We ran r2SCAN meta-GGA on La$_{2}$NiAl$_{7}$ in I4$_{1}$md and found that its mean Bader basin volume (La) is 23.1 Å³, its mean Bader basin volume (Ni) is 27.4 Å³ and its mean Bader basin volume (Al) is 18.3 Å³.
We ran r2SCAN meta-GGA on Ba$_{3}$PdIn in C2/m and found that its mean Bader basin volume (Ba) is 37.4 Å³, its mean Bader basin volume (Pd) is 34.8 Å³ and its mean Bader basin volume (In) is 56.6 Å³.
We ran r²SCAN+rVV10 on Cd$_{2}$Ge$_{2}$As$_{3}$P in C2 and found that its mean Bader basin volume (Cd) is 22.4 Å³, its mean Bader basin volume (Ge) is 18.7 Å³, its mean Bader basin volume (As) is 28.4 Å³ and its mean Bader basin volume (P) is 26.2 Å³.
When Ca$_{5}$PtAg$_{4}$ in P4/mmm is calculated with r2SCAN meta-GGA, the mean Bader basin volume (Ca) is 14.5 Å³, the mean Bader basin volume (Pt) is 32.8 Å³ and the mean Bader basin volume (Ag) is 33.7 Å³.
We ran r2SCAN meta-GGA on Ca3LaIr8 in P3m1 and found that its mean Bader basin volume (Ca) is 12.0 Å³, its mean Bader basin volume (La) is 18.7 Å³ and its mean Bader basin volume (Ir) is 20.3 Å³.
We ran r2SCAN meta-GGA on CaNi2Al3 in P6/mmm and found that its mean Bader basin volume (Ca) is 13.3 Å³, its mean Bader basin volume (Ni) is 23.1 Å³ and its mean Bader basin volume (Al) is 12.4 Å³.
When Sc$_{2}$HfFe$_{9}$ in R$\bar{3}$m is calculated with r2SCAN meta-GGA, the mean Bader basin volume (Sc) is 11.0 Å³, the mean Bader basin volume (Hf) is 15.1 Å³ and the mean Bader basin volume (Fe) is 14.7 Å³.
We ran r2SCAN meta-GGA on ScCo$_{6}$Si$_{6}$ in P6/mmm and found that its mean Bader basin volume (Sc) is 9.7 Å³, its mean Bader basin volume (Co) is 11.3 Å³ and its mean Bader basin volume (Si) is 12.4 Å³.
When Mg$_{3}$Pd$_{2}$Au$_{3}$ in Pmmm is calculated with r2SCAN meta-GGA, the mean Bader basin volume (Mg) is 5.6 Å³, the mean Bader basin volume (Pd) is 21.8 Å³ and the mean Bader basin volume (Au) is 23.8 Å³.
When Rb$_{3}$CdZn$_{2}$F$_{9}$ in P$\bar{3}$m1 is calculated with r2SCAN meta-GGA, the mean Bader basin volume (Rb) is 22.7 Å³, the mean Bader basin volume (Cd) is 13.6 Å³, the mean Bader basin volume (Zn) is 8.5 Å³ and the mean Bader basin volume (F) is 13.8 Å³.
When C$_{2}$O$_{2}$Cl$_{2}$ in Pbca is calculated with r²SCAN+rVV10, the mean Bader basin volume (C) is 5.8 Å³, the mean Bader basin volume (O) is 18.3 Å³ and the mean Bader basin volume (Cl) is 27.8 Å³.
We ran r2SCAN meta-GGA on Zr2TiPd4As4 in Pm and found that its mean Bader basin volume (Zr) is 13.9 Å³, its mean Bader basin volume (Ti) is 10.9 Å³, its mean Bader basin volume (Pd) is 18.3 Å³ and its mean Bader basin volume (As) is 20.9 Å³.
We ran r2SCAN meta-GGA on GdRuGe in Pnma and found that its mean Bader basin volume (Gd) is 17.3 Å³, its mean Bader basin volume (Ru) is 20.9 Å³ and its mean Bader basin volume (Ge) is 18.7 Å³.
We ran r2SCAN meta-GGA on Mg$_{2}$AgAl$_{3}$ in R$\bar{3}$m and found that its mean Bader basin volume (Mg) is 6.9 Å³, its mean Bader basin volume (Ag) is 29.8 Å³ and its mean Bader basin volume (Al) is 21.9 Å³.
We ran r2SCAN meta-GGA on Zr2Mo3Ge4 in P21/c and found that its mean Bader basin volume (Zr) is 14.6 Å³, its mean Bader basin volume (Mo) is 16.2 Å³ and its mean Bader basin volume (Ge) is 17.9 Å³.
When Sc12Co5Te in Immm is calculated with r2SCAN meta-GGA, the mean Bader basin volume (Sc) is 14.2 Å³, the mean Bader basin volume (Co) is 28.5 Å³ and the mean Bader basin volume (Te) is 39.2 Å³.